First-principles data

tetragonal V$_{2}$CuAl (P4/mmm) / PET-OMat-S (machine-learned potential) / shear modulus (Hill average): 70.46 GPa / Young's modulus (Hill average): 183.0 GPa / elastic constant C11: 203.1 GPa / elastic constant C12: 168.7 GPa / elastic constant C13: 82.59 GPa / elastic constant C33: 288.2 GPa
trigonal CsLiHfF$_{6}$ (P312) / SevenNet-0 (machine-learned potential) / shear modulus (Hill average): 9.23 GPa / Young's modulus (Hill average): 24.16 GPa / elastic constant C11: 39.83 GPa / elastic constant C12: 17.88 GPa / elastic constant C13: 12.98 GPa / elastic constant C33: 26.76 GPa
hexagonal MoSeTe (P6$_{3}$mc) / rVV10 / shear modulus (Hill average): 29.67 GPa / Young's modulus (Hill average): 73.23 GPa / elastic constant C11: 128.5 GPa / elastic constant C12: 10.94 GPa / elastic constant C13: 25.78 GPa / elastic constant C33: 54.94 GPa
tetragonal BaGa$_{3}$Al (I4mm) / MACE-MPA-0 (machine-learned potential) / shear modulus (Hill average): 28.57 GPa / Young's modulus (Hill average): 71.56 GPa / elastic constant C11: 78.56 GPa / elastic constant C12: 29.66 GPa / elastic constant C13: 36.30 GPa / elastic constant C33: 71.58 GPa
orthorhombic LuGe$_{3}$ (Cmcm) / PET-MAD-S 1.6 (machine-learned potential) / shear modulus (Hill average): 54.88 GPa / Young's modulus (Hill average): 133.6 GPa / Poisson's ratio (Hill average): 0.217 / longitudinal speed of sound in a polycrystal: 4.269 km/s / transverse speed of sound in a polycrystal: 2.567 km/s / elastic Debye temperature: 313.6 K
tetragonal Ba$_{2}$OsN$_{2}$ (I4/mmm) / PET-OMat-S (machine-learned potential) / shear modulus (Hill average): 23.05 GPa / Young's modulus (Hill average): 61.13 GPa / elastic constant C11: 87.68 GPa / elastic constant C12: 45.45 GPa / elastic constant C13: 36.39 GPa / elastic constant C33: 116.9 GPa
ZnSe (P42/mnm) / PBEsol / shear modulus (Hill average): 19.56 GPa / Young's modulus (Hill average): 52.89 GPa / elastic constant C11: 73.38 GPa / elastic constant C12: 49.87 GPa / elastic constant C13: 45.75 GPa; vs experiment: ZnSe (F-43m): shear modulus 29 GPa (polycrystal, 298 K), Young's modulus 71 GPa (polycrystal)
monoclinic Mn$_{2}$Au$_{4}$Ni$_{3}$ (C2/m) / PET-OMat-S (machine-learned potential) / shear modulus (Hill average): 46.38 GPa / Young's modulus (Hill average): 125.0 GPa / Poisson's ratio (Hill average): 0.347 / longitudinal speed of sound in a polycrystal: 3.826 km/s / transverse speed of sound in a polycrystal: 1.851 km/s / elastic Debye temperature: 253.2 K
tetragonal magnesium selenate (I$\bar{4}$) / PBEsol / shear modulus (Hill average): 6.50 GPa / Young's modulus (Hill average): 16.54 GPa / elastic constant C11: 27.00 GPa / elastic constant C12: 0.16 GPa / elastic constant C13: 9.83 GPa
orthorhombic MgCdZnHgTe$_{4}$ (Pmm2) / PET-OMAD-S (machine-learned potential) / shear modulus (Hill average): 14.03 GPa / Young's modulus (Hill average): 37.73 GPa / Poisson's ratio (Hill average): 0.345 / longitudinal speed of sound in a polycrystal: 3.187 km/s / transverse speed of sound in a polycrystal: 1.550 km/s / elastic Debye temperature: 162.6 K
monoclinic InAl$_{3}$Ga$_{3}$P$_{4}$Sb$_{3}$ (Cm) / PET-OMat-S+D3(BJ) (machine-learned potential) / shear modulus (Hill average): 33.80 GPa / Young's modulus (Hill average): 86.04 GPa / highest zone-centre vibration of the computed cell: 427.2 cm⁻¹ / energy of mixing from InGa6P4Sb3 and InAl6P4Sb3 in the Cm structure: 0.502 meV/atom / Poisson's ratio (Hill average): 0.273 / Vickers hardness (empirical estimate): 5.103 GPa
tetragonal HfZrRuNi (P4mm) / SevenNet-l3i5 (machine-learned potential) / shear modulus (Hill average): 30.87 GPa / Young's modulus (Hill average): 87.34 GPa / elastic constant C11: 214.2 GPa / elastic constant C12: 146.3 GPa / elastic constant C13: 149.2 GPa / elastic constant C33: 217.0 GPa
cubic ZnCu$_{7}$ (Fm$\bar{3}$m) / SevenNet-0 (machine-learned potential) / shear modulus (Hill average): 33.57 GPa / Young's modulus (Hill average): 93.20 GPa / elastic constant C11: 164.3 GPa / elastic constant C12: 125.7 GPa / elastic constant C44: 48.66 GPa / Poisson's ratio (Hill average): 0.388
monoclinic Ti$_{4}$Si$_{3}$Ge (C2/m) / PET-MAD-S 1.6 (machine-learned potential) / shear modulus (Hill average): 39.65 GPa / Young's modulus (Hill average): 107.7 GPa / Poisson's ratio (Hill average): 0.358 / longitudinal speed of sound in a polycrystal: 6.068 km/s / transverse speed of sound in a polycrystal: 2.856 km/s / elastic Debye temperature: 389.1 K
hexagonal potassium diiodoaurate(I) (P6$_{3}$/mmc) / PBEsol / shear modulus (Hill average): 1.11 GPa / Young's modulus (Hill average): 3.18 GPa / elastic constant C11: 7.71 GPa / elastic constant C12: 5.30 GPa / elastic constant C13: 7.66 GPa
tetragonal Ga$_{2}$Mg$_{5}$Bi (I4/mmm) / PET-MAD-S 1.6 (machine-learned potential) / shear modulus (Hill average): 23.93 GPa / Young's modulus (Hill average): 61.85 GPa / highest zone-centre vibration of the computed cell: 283.8 cm⁻¹ / energy of mixing from GaBi3 and GaMg3 in the Pm-3m structure: -35.58 meV/atom / Poisson's ratio (Hill average): 0.292 / longitudinal speed of sound in a polycrystal: 4.237 km/s
rhombohedral CaAl$_{2}$P$_{2}$ (R$\bar{3}$m) / PET-OMAD-S (machine-learned potential) / shear modulus (Hill average): 44.72 GPa / Young's modulus (Hill average): 110.0 GPa / elastic constant C11: 142.9 GPa / elastic constant C12: 32.42 GPa / elastic constant C13: 35.62 GPa / elastic constant C33: 119.2 GPa
tetragonal AlYPd$_{2}$ (P4/mmm) / PBEsol / shear modulus (Hill average): 39.84 GPa / Young's modulus (Hill average): 107.7 GPa / elastic constant C11: 147.4 GPa / elastic constant C12: 85.42 GPa / elastic constant C13: 117.7 GPa / elastic constant C33: 191.4 GPa
orthorhombic Ag$_{5}$Pd$_{5}$Sn$_{2}$ (Pmmm), 1 + 1 superlattice / SevenNet-l3i5 (machine-learned potential) / shear modulus (Hill average): 28.07 GPa / Young's modulus (Hill average): 77.80 GPa / Poisson's ratio (Hill average): 0.386 / longitudinal speed of sound in a polycrystal: 3.804 km/s / transverse speed of sound in a polycrystal: 1.640 km/s / elastic Debye temperature: 213.1 K
orthorhombic TaNb$_{2}$AsSb$_{2}$ (Imm2) / PET-OMAD-S (machine-learned potential) / shear modulus (Hill average): 67.81 GPa / Young's modulus (Hill average): 176.1 GPa / Poisson's ratio (Hill average): 0.298 / longitudinal speed of sound in a polycrystal: 4.939 km/s / transverse speed of sound in a polycrystal: 2.648 km/s / elastic Debye temperature: 326.5 K
tetragonal WGeO$_{4}$ (I4$_{1}$md) / PET-OMAD-S (machine-learned potential) / shear modulus (Hill average): 91.23 GPa / Young's modulus (Hill average): 223.4 GPa / highest zone-centre vibration of the computed cell: 791.6 cm⁻¹ / Poisson's ratio (Hill average): 0.224 / longitudinal speed of sound in a polycrystal: 5.567 km/s / transverse speed of sound in a polycrystal: 3.319 km/s
V4Co4SiGe3 (P-43m) / PBEsol / shear modulus (Hill average): 99.26 GPa / Young's modulus (Hill average): 255.4 GPa / highest zone-centre vibration of the computed cell: 384.3 cm⁻¹ / energy of mixing from VCoSi and VCoGe in the F-43m structure: 0.335 meV/atom / Poisson's ratio (Hill average): 0.286 / longitudinal speed of sound in a polycrystal: 6.821 km/s
Ti2IrN (R-3m) / PET-OMat-S (machine-learned potential) / shear modulus (Hill average): 120.3 GPa / Young's modulus (Hill average): 307.5 GPa / elastic constant C11: 421.3 GPa / elastic constant C12: 115.8 GPa / elastic constant C13: 129.9 GPa / elastic constant C33: 491.6 GPa
monoclinic VMoSi$_{2}$Ge$_{2}$ (Cm) / PET-OMat-S (machine-learned potential) / shear modulus (Hill average): 127.4 GPa / Young's modulus (Hill average): 302.3 GPa / highest zone-centre vibration of the computed cell: 336.3 cm⁻¹ / energy of mixing from VMoSi4 and VMoGe4 in the C2/m structure: 36.11 meV/atom / Poisson's ratio (Hill average): 0.187 / longitudinal speed of sound in a polycrystal: 6.967 km/s